DFT results

Li3AgBr4 (Pm-3m) by r²SCAN+D3(BJ) => formation energy referenced to the Fm-3m phases of AgBr and LiBr 26.41 meV/atom